Simulation summary

crystal & functional & remark & formation energy per atom (ΔE_f) [eV/atom] \\
\hline
a-Ge0.38Sb0.14Te0.322S0.158 & r2SCAN+D3 & a learned potential made the glass & -0.008 \\
a-Si0.88Sr0.12O1.88 & DFT (r2SCAN) & a learned potential made the glass & -2.969 \\